1. NiRhPt6 in P4/mmm: r²SCAN plasma frequency 6.14 eV, √⟨v_F²⟩ 4.34 ×10⁵ m/s, resistivity–mean free path product (ρλ) 6.52 ×10⁻¹⁶ Ω m², minimum plasma frequency 5.64 eV, maximum Drude plasma frequency 6.37 eV, electrical resistivity times electron mean free path (ρ·λ) for transport along the best axis 6.08 ×10⁻¹⁶ Ω m²
2. Ca5Ag4 intermetallic in P21/c: r²SCAN plasma frequency 3.12 eV, √⟨v_F²⟩ 4.35 ×10⁵ m/s, resistivity–mean free path product (ρλ) 23.5 ×10⁻¹⁶ Ω m², minimum plasma frequency 2.96 eV, maximum Drude plasma frequency 3.25 eV, electrical resistivity times electron mean free path (ρ·λ) for transport along the best axis 22.5 ×10⁻¹⁶ Ω m²
3. ScZr2Ga6 in P6/mmm: r²SCAN plasma frequency 3.74 eV, √⟨v_F²⟩ 5.31 ×10⁵ m/s, resistivity–mean free path product (ρλ) 19.7 ×10⁻¹⁶ Ω m², minimum plasma frequency 3.16 eV, maximum Drude plasma frequency 4.00 eV, electrical resistivity times electron mean free path (ρ·λ) for transport along the best axis 17.0 ×10⁻¹⁶ Ω m²
4. U2Pd2In intermetallic in P4/mbm: r²SCAN plasma frequency 2.64 eV, √⟨v_F²⟩ 2.46 ×10⁵ m/s, resistivity–mean free path product (ρλ) 19.9 ×10⁻¹⁶ Ω m², minimum plasma frequency 2.40 eV, maximum Drude plasma frequency 3.06 eV, electrical resistivity times electron mean free path (ρ·λ) for transport along the best axis 14.7 ×10⁻¹⁶ Ω m²
5. Sr3Ir4Sn4 intermetallic in I-43m: r²SCAN plasma frequency 2.08 eV, √⟨v_F²⟩ 2.28 ×10⁵ m/s, resistivity–mean free path product (ρλ) 30.9 ×10⁻¹⁶ Ω m²
6. calcium yttrium magnesium telluride Ca2YMgTe4 in P2/m: r²SCAN+rVV10 plasma frequency 2.91 eV, √⟨v_F²⟩ 5.51 ×10⁵ m/s, resistivity–mean free path product (ρλ) 33.0 ×10⁻¹⁶ Ω m², minimum plasma frequency 2.42 eV, maximum Drude plasma frequency 3.28 eV, electrical resistivity times electron mean free path (ρ·λ) for transport along the best axis 27.6 ×10⁻¹⁶ Ω m²
7. V5Ga5Al2 in C2/m: r²SCAN plasma frequency 1.70 eV, √⟨v_F²⟩ 2.03 ×10⁵ m/s, resistivity–mean free path product (ρλ) 38.2 ×10⁻¹⁶ Ω m², minimum plasma frequency 1.50 eV, maximum Drude plasma frequency 2.00 eV, electrical resistivity times electron mean free path (ρ·λ) for transport along the best axis 29.1 ×10⁻¹⁶ Ω m²
8. Au7Zn2 intermetallic in P-3m1: r²SCAN plasma frequency 8.03 eV, √⟨v_F²⟩ 12.2 ×10⁵ m/s, resistivity–mean free path product (ρλ) 9.51 ×10⁻¹⁶ Ω m², minimum plasma frequency 7.17 eV, maximum Drude plasma frequency 8.43 eV, electrical resistivity times electron mean free path (ρ·λ) for transport along the best axis 8.85 ×10⁻¹⁶ Ω m²
9. Y3Fe2Sn4 in P-1: r²SCAN plasma frequency 1.72 eV, √⟨v_F²⟩ 2.70 ×10⁵ m/s, resistivity–mean free path product (ρλ) 47.0 ×10⁻¹⁶ Ω m², minimum plasma frequency 1.52 eV, maximum Drude plasma frequency 1.96 eV, electrical resistivity times electron mean free path (ρ·λ) for transport along the best axis 38.2 ×10⁻¹⁶ Ω m²
10. silver cadmium gallium selenide AgCd2GaSe4 in Pm: r²SCAN+rVV10 plasma frequency 0.48 eV, √⟨v_F²⟩ 2.00 ×10⁵ m/s, resistivity–mean free path product (ρλ) 535 ×10⁻¹⁶ Ω m², minimum plasma frequency 0.39 eV, maximum Drude plasma frequency 0.60 eV, electrical resistivity times electron mean free path (ρ·λ) for transport along the best axis 310 ×10⁻¹⁶ Ω m²
11. La2Pd5Pt intermetallic in Pbam: r²SCAN plasma frequency 4.26 eV, √⟨v_F²⟩ 7.46 ×10⁵ m/s, resistivity–mean free path product (ρλ) 21.1 ×10⁻¹⁶ Ω m², minimum plasma frequency 4.04 eV, maximum Drude plasma frequency 4.54 eV, electrical resistivity times electron mean free path (ρ·λ) for transport along the best axis 18.4 ×10⁻¹⁶ Ω m²
12. HfOsP in P-62m: r²SCAN plasma frequency 3.21 eV, √⟨v_F²⟩ 2.92 ×10⁵ m/s, resistivity–mean free path product (ρλ) 16.0 ×10⁻¹⁶ Ω m², minimum plasma frequency 2.18 eV, maximum Drude plasma frequency 4.62 eV, electrical resistivity times electron mean free path (ρ·λ) for transport along the best axis 8.15 ×10⁻¹⁶ Ω m²
13. BaYAu2 intermetallic in P4/mmm: r²SCAN plasma frequency 4.42 eV, √⟨v_F²⟩ 4.79 ×10⁵ m/s, resistivity–mean free path product (ρλ) 12.8 ×10⁻¹⁶ Ω m², minimum plasma frequency 4.36 eV, maximum Drude plasma frequency 4.46 eV, electrical resistivity times electron mean free path (ρ·λ) for transport along the best axis 12.7 ×10⁻¹⁶ Ω m²
14. lanthanum gold germanide La3Au2Ge4 in C2/m: r²SCAN plasma frequency 2.70 eV, √⟨v_F²⟩ 3.62 ×10⁵ m/s, resistivity–mean free path product (ρλ) 28.3 ×10⁻¹⁶ Ω m², minimum plasma frequency 1.95 eV, maximum Drude plasma frequency 3.40 eV, electrical resistivity times electron mean free path (ρ·λ) for transport along the best axis 20.9 ×10⁻¹⁶ Ω m²
15. Hf4GeSb7 in Pm: r²SCAN plasma frequency 2.53 eV, √⟨v_F²⟩ 4.34 ×10⁵ m/s, resistivity–mean free path product (ρλ) 35.8 ×10⁻¹⁶ Ω m², minimum plasma frequency 1.23 eV, maximum Drude plasma frequency 3.29 eV, electrical resistivity times electron mean free path (ρ·λ) for transport along the best axis 22.3 ×10⁻¹⁶ Ω m²
16. HfTiFe4 intermetallic in P-3m1: r²SCAN plasma frequency 3.02 eV, √⟨v_F²⟩ 3.09 ×10⁵ m/s, resistivity–mean free path product (ρλ) 17.7 ×10⁻¹⁶ Ω m², minimum plasma frequency 2.74 eV, maximum Drude plasma frequency 3.51 eV, electrical resistivity times electron mean free path (ρ·λ) for transport along the best axis 12.5 ×10⁻¹⁶ Ω m²